First-principles data

1. Al1 Co1 Cu1 Ru1 [No. 139]: HISS V/N 12.8 A^3/atom
2. Ca4 Ir1 Sr1 [No. 71]: r2SCAN bandwidth of hyperbolic dispersion 0.00 eV, mean ε2 over 800–2500 nm (interband only, no Drude term) 25
3. Bi$_{2}$Te$_{2}$Se(0001) [R$\bar{3}$m] deposited on CdS(11$\bar{2}$0) [P6$_{3}$mc], coincidence cell 3: r2SCAN+rVV10 work per unit area to separate the interface into two free surfaces 0.222 J m⁻², minimum atom–atom distance between film and substrate 3.47 Å, interface dipole -0.222 eV
4. Yb4As3 [I-43d]: r2SCAN Yb spin moment magnitude (with SOC) 0.13 μ_B, total m$_{s}$ (with SOC) 0.50 μB per formula unit
5. Sb2 Te5 [No. 12], n-type conduction: r2SCAN with spin–orbit coupling (remark: The undoped crystal's own electrons and holes change the coefficient by 10 μV/K or more up to 10¹⁹ per cm³ at 600 K and up to 10¹⁹ at 900 K, and the second set's often at heavier doping and lower temperature too. Those values hang on the gap, and on giving electrons and holes the same relaxation time. r2SCAN usually makes a gap too narrow. HSE06 gives these bands a gap of 0.49 eV) absolute Seebeck coefficient S(T = 900 K) at doping level N = 1e+18 cm⁻³ -114 μV K⁻¹, absolute Seebeck coefficient S(T = 900 K) at doping level N = 1e+19 cm⁻³ -210 μV K⁻¹, absolute Seebeck coefficient S(T = 900 K) at doping level N = 1e+20 cm⁻³ -190 μV K⁻¹
6. Cu1 Pd1 Ta1 Ti1 [No. 99]: r2SCAN average QTAIM atomic volume of Ti 10.2 Å³, average QTAIM atomic volume of Ta 18.6 Å³, average QTAIM atomic volume of Pd 18.5 Å³, average QTAIM atomic volume of Cu 13.4 Å³
7. La5 O24 Y11 [No. 1]: r2SCAN (remark: without LO-TO splitting) highest phonon wavenumber at q = 0 (without LO–TO splitting) 571 cm-1
8. substitutional Pt on the Ti site at the TiN(001)/InP(001) interface, areal density 1.43 × 10¹⁴ cm⁻²: r2SCAN (remark: the Fermi level reaches a band edge; an idealized interface; this method failed its lab check on Si and Ge) n-type SBH -0.19 eV, p-type Schottky barrier height 1.22 eV
9. NaGeO(AsO4) [C2/c]: r2SCAN hull distance 0.0 meV/atom, E$_{coh}$ 4.46 eV per atom, calculated density 4.70 g/cm3
10. C$_{5}$H$_{6}$BiCl$_{4}$N [No. 9], free holes: HSE06 with spin–orbit coupling absolute Seebeck coefficient S(T = 900 K) at doping level N = 1e+18 cm⁻³ 726 μV K⁻¹, absolute Seebeck coefficient S(T = 900 K) at doping level N = 1e+19 cm⁻³ 527 μV K⁻¹, absolute Seebeck coefficient S(T = 900 K) at doping level N = 1e+20 cm⁻³ 330 μV K⁻¹, absolute Seebeck coefficient S(T = 900 K) at doping level N = 1e+21 cm⁻³ 137 μV K⁻¹
11. F7 Sr1 Ta1 [No. 11]: r2SCAN abs(C$_{Q}$) for Ta 643 MHz, highest ν$_{NQR}$(Ta) 137 MHz
12. TaCu3Po4 [P-43m]: r2SCAN+rVV10 net magnetic moment μ 0.00 μB/atom